First-principles data

SrMg5Bi4 (#164)
functional: r2SCAN and r2SCAN+rVV10
optical dielectric constant: 12.2
ionic dielectric constant: 10.2
n: 3.50
double refraction: 0.097
normal-incidence reflectance below the band gap: 0.308
optical polarizability: 55.8 Å³ per formula unit

Zn2MnPd2O8 (#12)
functional: r2SCAN and HSE06
optical dielectric constant: 6.33
ionic dielectric constant: 6.54
n: 2.52
double refraction: 0.561
normal-incidence reflectance below the band gap: 0.186
optical polarizability: 21.6 Å³ per formula unit